Formula	Symmetry	System	Functional	Remark	Result
Co22B6Sb	Fm-3m, No. 225	-	r2SCAN	-	volume 9.9 Å³ per atom
Pd2RhSc3	P4/mmm, No. 123	-	r2SCAN	-	states at the Fermi level per eV per atom of its element (Sc 3d) 0.50; states at the Fermi level per eV per atom of its element (Rh 4d) 0.47; states at the Fermi level per eV per atom of its element (Pd 4d) 0.18
CuRh2Ni5	I4/mmm, No. 139	-	r2SCAN	-	colour CIELAB (L*) 87; colour CIELAB (a*) 2; colour CIELAB (b*) 1; colour CIELAB (C*) 2
BaMnF4	Cmc21	-	r²SCAN+U	-	energy of formation -3.58 eV per atom
Ta2MoSeS5	Cm	-	r²SCAN+rVV10	-	net moment 0.00 μB per atom
AsSe (arsenic monoselenide)	P-3m1, No. 164	-	GW (G₀W₀@HSE06)	-	quasiparticle weight at valence top 0.78; quasiparticle weight at conduction bottom 0.78
PtIr4Ti5	P4/mmm, No. 123	193Ir Mössbauer spectroscopy	r2SCAN	-	mean isomer shift against Ir metal 1.35 mm/s
HgAgLiGeS4	Pc, No. 7	-	r2SCAN	-	density 4.81 g/cm³; energy above competing phases -3 meV/atom; cohesive energy 3.16 eV/atom
Os2NiCaO8	Cmmm, No. 65	-	HSE06	-	calculated band gap 0.67 eV
SrLi2GeSe4	I-42m, No. 121	at 1 GPa	PBEsol	-	mean electron mass 0.35 electron masses
PbInPdRhBa	P4/nmm, No. 129	(112) slab	RPBE	on (112), with the saddle 0.24 eV below the gas	barrier to splitting gaseous CO2 in RPBE 0.00 eV
TiHfCa2O6	I4/m, No. 87	-	GW (G₀W₀@r²SCAN)	-	calculated smallest direct gap 4.914 eV